compound	space group	system	method	formation energy (charge +2, Fermi level at VBM) [eV]	formation energy (charge +1, Fermi level at VBM) [eV]	formation energy (charge 0, Fermi level at VBM) [eV]	formation energy (charge -1, Fermi level at VBM) [eV]	formation energy (charge -2, Fermi level at VBM) [eV]
YVO4	Cmcm	interstitial O, in the growth that favours it most	r2SCAN with HSE06 band edges	-0.01	0.73	2.28	5.12	8.24